{"formula": "Ta3Mo", "sg": "Cmcm", "case": "on the lattice of V3Mo", "xc": "PBEsol+DMFT", "electronic heat capacity coefficient γ [mJ/(mol K²)]": 7.504}
{"formula": "Ru₃Ir₄Co intermetallic", "sg": "Amm2, orthorhombic", "xc": "PBEsol+DMFT", "electronic heat capacity coefficient γ [mJ/(mol K²)]": 27.536}
{"formula": "CuPN₂", "sg": "I4̄2d, tetragonal", "xc": "r2SCAN, harmonic, at constant volume", "harmonic heat capacity at 298 K by r2SCAN [J/(mol K)]": 63.6}
{"formula": "Sc₂NS", "sg": "P6₃/mmc, hexagonal", "xc": "r²SCAN", "energy above hull [meV/atom]": 36, "cohesive energy [eV/atom]": 6.07, "states at Fermi level [per eV per atom]": 0.42, "unenhanced Sommerfeld coefficient [mJ/(mol K²)]": 3.92, "density [g/cm³]": 3.93}
{"formula": "barium strontium arsenide Ba₂Sr₃As₃", "sg": "P6₃/mcm, hexagonal", "xc": "r2SCAN+rVV10", "energy above hull [meV/atom]": 20, "cohesive energy [eV/atom]": 3.70, "states at Fermi level [per eV per atom]": 0.10, "unenhanced Sommerfeld coefficient [mJ/(mol K²)]": 1.84, "density [g/cm³]": 4.65}
{"formula": "SrCo4Zn8", "sg": "I4/mmm", "xc": "r²SCAN", "energy above hull [meV/atom]": 79, "cohesive energy [eV/atom]": 2.58, "states at Fermi level [per eV per atom]": 0.32, "unenhanced Sommerfeld coefficient [mJ/(mol K²)]": 9.9, "density [g/cm³]": 7.43}
{"formula": "SrPd₆SiAs₃", "sg": "P6̄m2, hexagonal", "xc": "r²SCAN", "energy above hull [meV/atom]": 62, "cohesive energy [eV/atom]": 4.23, "states at Fermi level [per eV per atom]": 0.57, "unenhanced Sommerfeld coefficient [mJ/(mol K²)]": 14.9, "density [g/cm³]": 8.80}
{"formula": "Zn5Te4S", "sg": "Imm2", "xc": "r2SCAN+rVV10", "vibrational entropy (50 K) [J/(mol K)]": 60, "vibrational entropy (100 K) [J/(mol K)]": 153, "vibrational entropy (200 K) [J/(mol K)]": 294, "vibrational entropy (298 K) [J/(mol K)]": 386, "vibrational entropy (600 K) [J/(mol K)]": 556, "vibrational entropy (1000 K) [J/(mol K)]": 683}
{"formula": "TaTiC", "sg": "Cm", "xc": "PBEsol+DMFT", "electronic heat capacity coefficient γ [mJ/(mol K²)]": 5.103}
{"formula": "amorphous Co65Hf18Nb10Ta7", "xc": "r²SCAN", "remark": "a learned potential made the glass", "vibrational entropy at 300 K [k_B per atom]": 4.08, "zero-point energy [meV/atom]": 31.0}
{"formula": "VCu₄Au₅ intermetallic", "sg": "P4/mmm, tetragonal", "xc": "r²SCAN", "energy above hull [meV/atom]": 16, "cohesive energy [eV/atom]": 3.81, "states at Fermi level [per eV per atom]": 0.37, "unenhanced Sommerfeld coefficient [mJ/(mol K²)]": 8.8, "density [g/cm³]": 14.44, "formation energy with spin-orbit coupling [eV/atom]": -0.086}
{"formula": "V₂FeCo₂ intermetallic", "sg": "Cmc2₁, orthorhombic", "xc": "r²SCAN", "energy above hull [meV/atom]": 218, "cohesive energy [eV/atom]": 4.66, "states at Fermi level [per eV per atom]": 0.61, "unenhanced Sommerfeld coefficient [mJ/(mol K²)]": 7.25, "density [g/cm³]": 7.73}